Computed values

SrInSn4 in Immm, no. 71 was studied in r²SCAN, where its single-crystal elastic constant C44 equals 17.2 GPa, its single-crystal elastic constant C55 equals 23.0 GPa and its single-crystal elastic constant C66 equals 20.1 GPa.
Within r²SCAN, Ca4AuSn3 in P4/mmm is found to have a G-modulus of 26.4 GPa, a Young's modulus E of 66.4 GPa, a Poisson ratio of 0.26, a crystal density of 5.52 g/cm³, a modulus of hydrostatic compression of 45.7 GPa and a Ranganathan–Ostoja-Starzewski anisotropy index of 0.06.